Compound; Symmetry; Method; Remark; Mixing enthalpy with respect to R-3c LaAlO3 and R-3c LaScO3 [meV per atom]
AlScLa2O6; R-3, no. 148; rSCAN; doubtful: it includes the strain energy of another functional's geometry; 7.864